TiOF2 (C2221) | r2SCAN+SOC | spin splitting of the valence band 8 meV | conduction band spin-splitting energy 2 meV
GeBiGaTe4 (C2/m), 2D sheet, 2L | r2SCAN+rVV10 (remark: doubtful: the cells may differ in a second way, such as a distortion that only some of them made, so their differences needn't come from the stated change) | cleaving energy -0.08 J/m^2